Simulation summary

According to r2SCAN+rVV10, BiTe2Br4 in P-1 has a net moment of 0.00 μB per formula unit.

At the DFT (r2SCAN) level, TbNi₄Cu in #65 (remark: 4f moments left out; the magnetic order is undecided) shows a magnetic moment of 0.86 μB per formula unit.

At the HSEsol level, AgNiCoO4 in P21/m shows a total spin moment of 0.00 μB per formula unit.

According to rVV10, ErHAt₂ in #194 (remark: another spin order may be lower) has a total magnetic moment per formula unit of 2.91 μB.

According to DFT (r2SCAN), chalcopyrite copper gallium telluride has a total magnetic moment of 0.00 μB/formula unit.

At the r2SCAN+rVV10 level, K2S5 in P212121 shows a magnetic moment per formula unit of 0.00 μB.

According to DFT (r2SCAN), AgZnF₅ in #2 has a total spin moment per formula unit of 0.00 μB.

According to DFT (r2SCAN), AlTi₃V₂N₃ in #123 has a magnetic moment of 0.00 μB per formula unit.

According to r2SCAN+rVV10, K₃O(N₃) in #14 has a total magnetic moment of 0.00 μB/formula unit.

At the DFT (PBEsol) level, manganese antimonide (MnSb) in #63 (remark: another spin order may be lower) shows a net magnetic moment of 2.9 μB/formula unit.

At the rVV10 level, CdCl2-type nickel iodide (remark: in its own antiferromagnetic order) shows a total spin moment per formula unit of 0.00 μB.

According to r2SCAN+rVV10, BaAgTeF in P4/nmm has a magnetic moment of 0.00 μB/formula unit.

At the r2SCAN+U level, MgFeInO₄ in #11 shows a magnetic moment per formula unit of 0.00 μB.

At the r2SCAN+rVV10 level, GaSn₃As₅ in #156 shows a magnetic moment of 0.00 μB/formula unit.

According to DFT (r2SCAN), RhNi₃ in #139 has a net moment of 3.22 μB per formula unit.

According to DFT (r2SCAN), Sc₆Hf₄C₈Bi in #10 has a magnetic moment of 0.00 μB/formula unit.

At the PBEsol+SOC level, MnRh2Al3 in P4/mmm shows a magnetic moment of 2.19 μB per formula unit.

At the DFT (r2SCAN) level, ScCoP in #62 shows a magnetic moment of 0.88 μB/formula unit.

According to DFT (r2SCAN), CrNi₃B₅ in #63 has a net moment of 0.00 μB/formula unit.

According to DFT (r2SCAN), Sr₂Rh₃Ge in #166 has a net moment per formula unit of 0.00 μB.

At the DFT (r2SCAN) level, Zn₂₃Be₂S₂₄ in #1 shows a net moment of 0.00 μB/formula unit.

At the hybrid DFT (HSE06) level, Zn₂OSe in #122 shows a net magnetic moment of 0.00 μB per formula unit.

At the HISS level, Hf₃Fe₂CoPt₆ in #12 (remark: another spin order may be lower) shows a net magnetic moment per formula unit of 7.09 μB.

According to DFT (r2SCAN), BaOs₂P₂ in #139 has a total spin moment of 0.00 μB per formula unit.